First-principles data

CaFeTi(PO₄)₃ (R3c)
functional: r2SCAN+U
heat capacity at 50 K and constant volume: 43 J/(mol K)
heat capacity at 100 K and constant volume: 119 J/(mol K)
heat capacity at 200 K and constant volume: 229 J/(mol K)
heat capacity at 298 K and constant volume: 295 J/(mol K)
heat capacity at 600 K and constant volume: 389 J/(mol K)
heat capacity at 1000 K and constant volume: 425 J/(mol K)

Y5Ir3 (P4/ncc)
functional: DFT-r2SCAN
energy above the convex hull: 0.0 meV per atom
cohesive energy: 6.08 eV/atom
total density of states (TDOS) at EF: 0.64 per eV per atom
bare linear specific-heat coefficient γb: 12.00 mJ/(mol K²)
theoretical density: 8.97 g/cm^3
DFT+SOC formation energy: -0.814 eV/atom